DFT results

When K$_2$SiAsP (Ima2) is calculated with MACE-MPA-0+D3(BJ) (machine-learned potential), the unit cell volume is 547.8 Å³ and the number of formula units Z is 4.
When CsCl-type MgPd is calculated with GGA-PBE, the unit cell volume is 32.22 Å³, the number of atoms in the cell is 2 and the volume per atom is 16.11 Å³.
When Te (Pm$\bar{3}$m) is calculated with PBE+D3, the unit cell volume is 31.86 Å³ and the number of atoms in the cell is 1.
We ran MACE-MPA-0+D3(BJ) (machine-learned potential) on AgAuO$_8$Cl$_2$ (R3m) and found that its unit cell volume (hexagonal axes) is 681.7 Å³ and its number of formula units Z is 3.
We ran r2SCANh on HgTlCl$_3$ (Pnma) and found that its unit cell volume is 571.2 Å³ and its number of formula units Z is 4.
We ran rigid-ion Morse (force field) on Mg2SnGeO6 (R3) and found that its unit cell volume (hexagonal axes) is 319.8 Å³ and its number of atoms in the cell is 30.
We ran r2SCAN+rVV10 on BaMnSb2 (I4/mmm) and found that its unit cell volume (Z = 4) is 485.8 Å³.
We ran GGA-PBEsol on Mg$_2$Cd$_2$SeTe$_3$ (P3m1) and found that its unit cell volume is 256.1 Å³ and its number of atoms in the cell is 8.
When AlGaTi$_2$ (Cmmm) is calculated with PET-OMat-S (machine-learned potential), the unit cell volume is 127.8 Å³, the number of formula units Z is 2 and the volume per atom is 15.97 Å³.
When Sn$_3$ZnAg$_7$GdTe$_4$Se$_8$ (P1) is calculated with r²SCAN, the unit cell volume is 695.8 Å³ and the number of formula units Z is 1.
We ran r²SCAN on YB6 (Pm-3m) and found that its unit cell volume is 68.42 Å³ and its number of atoms in the cell is 7.
When ScIn$_4$SbAs$_5$N (P3m1) is calculated with PET-OMat-S (machine-learned potential), the unit cell volume is 337.2 Å³ and the number of atoms in the cell is 12.
When Ir$_3$CoGe$_2$ (P$\bar{6}$m2) is calculated with PET-OMAD-S (machine-learned potential), the unit cell volume (Z = 1) is 80.95 Å³.
We ran GGA-PBEsol on AlCu$_2$Ni (I4/mmm) and found that its unit cell volume (Z = 2) is 92.54 Å³.
When cubic Cu$_5$Lu is calculated with GGA-PBEsol, the unit cell volume is 327.3 Å³, the number of formula units Z is 4 and the volume per atom is 13.64 Å³.
We ran MACE-MPA-0 (machine-learned potential) on Ga$_2$CuPd$_3$ (P4/mmm) and found that its unit cell volume is 87.17 Å³, its number of formula units Z is 1 and its volume per atom is 14.53 Å³.